{"formula": "melt-quenched amorphous Ge46Te54 (at.%)", "xc": "r2SCAN+rVV10", "remark": "a learned potential made the glass", "density [g/cm³]": 5.594, "Young's modulus [GPa]": 28.892, "mean coordination": 2.956, "mean bond length [Å]": 2.740, "formation energy [eV/atom]": 0.060}